{"compound": "monoclinic La2AgF8", "space_group": "C2/m", "method": "r²SCAN", "electron effective mass along b [m₀]": 5.6, "me* along a [m₀]": 12}
{"compound": "monoclinic Na2Te2O5", "space_group": "C2/c", "system": "Mg_{Na} defect, 8f (0.05, 0.02, 0.41), growth conditions giving the lowest defect formation energy", "method": "r2SCAN with HSE06 band edges", "energy of formation for net charge +1 with the electron chemical potential at the VBM [eV]": -1.20, "energy of formation for net charge 0 with the electron chemical potential at the VBM [eV]": 1.71, "energy of formation for net charge -1 with the electron chemical potential at the VBM [eV]": 4.80}
{"compound": "hexagonal CaAgGe", "space_group": "P63/mmc", "method": "rev-vdW-DF2", "remark": "doubtful", "density of states N(E) averaged over approximately EF ± 0.2 eV [states/eV per atom]": 0.504}
{"compound": "monoclinic Rb2PbSnCl6", "space_group": "P21/c", "method": "r2SCAN+rVV10", "formation energy from the elements [eV/atom]": -1.72}